r2SCAN gives Li2SnP2 in No. 164 a unit cell volume of 88.92 Å³ and a number of formula units Z of 1.